Computed values

crystal  symmetry  theory  calculated band gap [eV]  observed
PdS  P63/mmc  DFT-PBEsol  0.00  PdS (P42/m): band gap = 1.6 eV (approximate, n-type)